Calculated properties

ZrCuKSe3 (Cmcm), vacant Se site (Va_Se), 8f site, fractional coordinates 0, 0.38, 0.55 by r2SCAN with HSE06 band edges (remark: further charges may be stable) → number of unpaired spins in charge state +2 0.00, number of unpaired spins in charge state +1 1
Ba8Pt4Ag (Cm) by r2SCAN meta-GGA → ΔHf -0.6 eV/atom
LaPt2In2 (I4/mmm) by r2SCAN meta-GGA → In 5s orbital occupancy per atom 1.1, mean energy of the filled indium 5s states measured from the Fermi level -6.12 eV, In 5p orbital occupancy per atom 2.1, mean energy of the filled indium 5p states measured from the Fermi level -3.55 eV
CuCo4La (P-6m2) by r2SCAN meta-GGA → La 5d orbital occupancy per atom 2.6, mean energy of the filled lanthanum 5d states measured from the Fermi level -2.86 eV, La 4f orbital occupancy per atom 0.2, mean energy of the filled lanthanum 4f states measured from the Fermi level -1.94 eV, Co 3d orbital occupancy per atom 7.8, mean energy of the filled cobalt 3d states measured from the Fermi level -2.36 eV
B2GaAl2N5 (I-4m2) by PET-OMAD-S+D3(BJ) (machine-learned potential) → Voigt–Reuss–Hill shear modulus 155.1 GPa, Hill Young's modulus EH 386.2 GPa, elastic stiffness constant C11 503.1 GPa, elastic stiffness constant C12 60.94 GPa, elastic stiffness constant C13 173.9 GPa, elastic stiffness constant C33 457.6 GPa
YPSe3 (P21/c) by r2SCAN+rVV10 → ΔHf -1.1 eV/atom
Mg7Sc6 (R-3m) by r2SCAN meta-GGA → spectral extent of optical hyperbolicity 0.00 eV, absorptive part ε2 of the interband dielectric function averaged from 800 to 2500 nm 31
Sn4Al2La3 (C2/m) by r2SCAN meta-GGA → La 5d PDOS at EF (states/eV/La atom) 0.64, La 4f PDOS at EF (states/eV/La atom) 0.13, Al 3p PDOS at EF (states/eV/Al atom) 0.23, Sn 5s PDOS at EF (states/eV/Sn atom) 0.067, Sn 5p PDOS at EF (states/eV/Sn atom) 0.26
Ni6Ge6P (Pmn21) by r2SCAN meta-GGA → total magnetic moment per atom 0.0 μB/atom
BaCr2As2 (I4/mmm), (103) surface by DFT (PBEsol) → γ_surf 0.9 J/m²
ZnInGaTe2Se2 (C2), electrons by HSE06 with spin–orbit coupling → 300 K Seebeck coefficient when doped to 1e+18 carriers per cubic centimeter -349 uV/K, 300 K Seebeck coefficient when doped to 1e+19 carriers per cubic centimeter -166 uV/K, 300 K Seebeck coefficient when doped to 1e+20 carriers per cubic centimeter -49 uV/K
CuFr2BrCl3 (I4mm) by r2SCAN+rVV10 → density of states at the Fermi energy 0.12 per eV per atom